Calculated properties

[r2SCAN+rVV10 with HSE06 band edges] K2GeAs2 (Ibam), As on Ge's site: number of unpaired electrons per defect of charge +1 = 0.00, number of unpaired electrons per defect of charge 0 = 1, number of unpaired electrons per defect of charge -1 = 0.00
[r2SCAN with HSE06 band edges] Mg5CdO6 (C2/m), In on Cd's site (remark: further charges may be stable): number of unpaired electrons per defect of charge +1 = 0.00, number of unpaired electrons per defect of charge 0 = 1
[r2SCAN+rVV10 with HSE06 band edges] AuAsS (#29), Cl at the S position: number of unpaired electrons per defect of charge +1 = 0.00, number of unpaired electrons per defect of charge 0 = 1, number of unpaired electrons per defect of charge -1 = 0.00
[r2SCAN+rVV10 with HSE06 band edges] WOBr4 (#79), O on the Br site: number of unpaired electrons per defect of charge +1 = 0.00, number of unpaired electrons per defect of charge 0 = 1, number of unpaired electrons per defect of charge -1 = 0.00
[r2SCAN+rVV10 with HSE06 band edges] SI2O6 (#15), interstitial Cu atom (remark: further charges may be stable): number of unpaired electrons per defect of charge +2 = 1, number of unpaired electrons per defect of charge +1 = 0.00
[r2SCAN with HSE06 band edges] BiAsO4 (#14), Si at the As position (remark: further charges may be stable): number of unpaired electrons per defect of charge 0 = 1, number of unpaired electrons per defect of charge -1 = 0.00
[r2SCAN with HSE06 band edges] zinc-blende GaAs (#216), Fe at the Ga position: number of unpaired electrons per defect of charge 0 = 5, number of unpaired electrons per defect of charge -1 = 4
[r2SCAN with HSE06 band edges] ScTiSbO6 (P-31c), Sb vacancy: number of unpaired electrons per defect of charge +3 = 2, number of unpaired electrons per defect of charge +1 = 0.00, number of unpaired electrons per defect of charge 0 = 1, number of unpaired electrons per defect of charge -1 = 0.00, number of unpaired electrons per defect of charge -2 = 1, number of unpaired electrons per defect of charge -3 = 0.00